Calculated properties

Formula & Space group & System & Theory & Remark & Result \\
\hline
Mn2O3F & C2 & - & r²SCAN+U & - & ρλ along the worst axis 124 ×10⁻¹⁶ Ω m²; transport spin polarization 100 % \\
hydrogenated amorphous silicon, with 10% H & - & Al-for-Si substitution & HSE06 & this method missed its lab check in oxides; a learned potential made the glass; only 2 of 6 sites gave a value & spread (1σ) across sites of the vertical defect level above E$_v$ for charge 0 to -1 0.02 eV \\
tetragonal TlSe (110) with a bcc Ta (110) overlayer & - & - & r²SCAN+rVV10 & - & shortest interfacial contact distance 2.54 Å; interface dipole 1.14 eV \\
Sc$_2$InAlN$_4$ (1 1 0) & P4mm & 6.7 Å thick film & HISS & - & surface ionization energy 4.51 eV \\
HfRhAu & P4/nmm & - & r²SCAN & - & electronic density of states N(E$_F$) with SO coupling 0.55 per eV per atom \\
farringtonite Mg$_3$(PO$_4$)$_2$ & - & - & Boltzmann equation in r²SCAN & - & Wigner coherence term as a fraction of the total lattice thermal conductivity at 300 K (r2SCAN, Boltzmann transport) 5.22 %; κ$_L$,max/κ$_L$,min at 300 K (r2SCAN, BTE) 1.74; minimum principal component of κ$_{ph}$(300 K) from the BTE at the r²SCAN level 5.68 W/m-K; r2SCAN Boltzmann-equation mean phonon linewidth relative to frequency at 300 K 1.47 %; average κ$_L$ (r2SCAN, 300 K) 7.59 W/m-K \\
RuP$_2$O$_7$ & P$\bar{1}$ & 600 K & r²SCAN & - & κ$_L$ 3.8 W/m-K; lattice thermal conductivity κ$_l$ in the absence of isotopic disorder 3.8 W/m-K; lattice thermal conductivity κ$_L$ for 100 nm grains 3.0 W/m-K; phonon thermal diffusivity D$_{ph}$ 1.3 mm²/s; constant-volume volumetric heat capacity ρc_v 2.81 MJ/(m³ K); heat-capacity-weighted anharmonic phonon linewidth as a percentage of frequency 2.9 \\
SnCo$_2$SeS$_2$ & C2/m & - & PBEsol & without LO-TO splitting & highest optical phonon frequency at Γ 357 cm^-1 \\
MgBeSi2P4 & I-4 & Li on Be's site, in the growth that favours it most & r²SCAN with HSE06 band edges & further charges may be stable & formation energy with the Fermi level at midgap 0.40 eV \\
Cs$_6$AgO$_2$ & C2/m & - & r²SCAN+rVV10 & - & shortest Cs–O distance 2.67 Å; shortest Cs–Ag distance 3.71 Å \\
MgFeCrO$_4$ & Imma & - & r²SCAN+U & - & RMS atomic displacement (Cr, a axis, 298 K) 0.060 Å; RMS atomic displacement (Cr, b axis, 298 K) 0.055 Å; Cr c-axis RMS displacement at 298 K 0.058 Å; RMS atomic displacement (O, a axis, 298 K) 0.070 Å; RMS atomic displacement (O, b axis, 298 K) 0.068 Å; O c-axis RMS displacement at 298 K 0.069 Å \\
MgZnTe$_2$ & Pnma & - & r²SCAN+rVV10 & - & energy above the convex hull 144 meV/atom; energy of cohesion 2.76 eV atom⁻¹; crystallographic density D$_x$ 4.02 g cm⁻³; formation energy per atom including spin-orbit coupling -0.629 eV atom⁻¹ \\
rhombohedral KNbO3 & R3m & +2.4% biaxial strain in the (11-20) plane, other dimensions held & HSE06 & - & calculated band gap E$_g$ 3.89 eV \\
Ag2RuCl6 & #2 & - & r²SCAN+rVV10 & - & net magnetic moment μ 0.00 μB/atom \\
Co(SCN)$_2$ & C2/m & - & r²SCAN+rVV10 & - & m$_e$* 6.10 m₀ \\
CuScAs2O7 & #5 & - & r²SCAN & - & zz component of the Cu electric-field-gradient tensor in its principal axis system 6.90 ×10²¹ V/m²; electric field gradient asymmetry η at the copper nucleus 0.22; magnitude of C$_Q$(Cu) 36.7 MHz; max. NQR freq. (Cu) 18.5 MHz; zz component of the Sc electric-field-gradient tensor in its principal axis system 2.04 ×10²¹ V/m²; electric field gradient asymmetry η at the scandium nucleus 0.02 \\
Hf2WRu & P4/mmm & - & r²SCAN & - & crystallographic density D$_x$ 15.17 g cm⁻³; mean nearest-neighbor separation 2.823 Å; a-axis length 3.249 Å; c-axis lattice parameter 6.659 Å; mean distance between the tungsten site and the 8 closest atoms 2.866 Å \\
GeSi$_7$ & P$\bar{4}$3m & conduction electrons & r²SCAN with spin–orbit coupling & The undoped crystal's own electrons and holes change the coefficient by 10 μV/K or more up to 10¹⁸ per cm³ at 600 K and up to 10¹⁹ at 900 K, and the second set's often at heavier doping and lower temperature too. Those values, of which some even have their sign reversed, hang on the gap, and on giving electrons and holes the same relaxation time. r2SCAN usually makes a gap too narrow. HSE06 gives these bands a gap of 0.94 eV & peak thermoelectric power factor per relaxation time at 300 K 10 ×10¹⁰ W/(m K² s); peak thermoelectric power factor per relaxation time at 600 K 38 ×10¹⁰ W/(m K² s); peak thermoelectric power factor per relaxation time at 900 K 78 ×10¹⁰ W/(m K² s) \\
TaIr$_3$/3C-SiC (110) Schottky contact & - & - & r²SCAN with HSE06 band edges & this method failed its lab check & n-SBH 0.86 eV; p-SBH 1.37 eV \\
V4Mo2O13 & P1 & - & r²SCAN+U shifted to the HSE06 gap & - & calculated optical absorption onset relative to E$_g$ 0.07 eV; lowest photon energy with direct absorption coefficient α$_{dir}$ ≥ 10 μm⁻¹ 1.79 eV; direct-transition absorption coefficient α(589 nm) 17 per μm; η$_{max}$ of an ideal 0.5 μm thick solar cell (direct transitions only) 31.3 % \\
MnCr$_2$CuN & P4/mmm & - & MACE-MPA-0 (machine-learned potential) & - & lowest optical phonon frequency at Γ (imaginary shown as negative) 123.8 cm^-1 \\
Cs2NpS2Cl2 & I4/mmm & - & r²SCAN+rVV10 shifted to the HSE06 gap & - & calculated optical absorption onset relative to E$_g$ 0.00 eV; lowest photon energy with direct absorption coefficient α$_{dir}$ ≥ 10 μm⁻¹ 2.37 eV; direct-transition absorption coefficient α(589 nm) 5.7 per μm; η$_{max}$ of an ideal 0.5 μm thick solar cell (direct transitions only) 27.0 % \\
Sr$_2$Ru$_2$Ge$_2$N (2 0 $\bar{1}$) & C2/m & top layer a half layer of N, then Sr & r²SCAN & - & average surface stress (f$_{xx}$ + f$_{yy}$)/2 (positive in tension) 0.6 N/m \\
SrPd2Sn2 & C2/m & - & r²SCAN & - & Fermi-level DOS projected onto Sr 4d orbitals (per eV per Sr atom) 0.34; Fermi-level DOS projected onto Pd 4d orbitals (per eV per Pd atom) 0.19; Fermi-level DOS projected onto Sn 5s orbitals (per eV per Sn atom) 0.054; Fermi-level DOS projected onto Sn 5p orbitals (per eV per Sn atom) 0.43 \\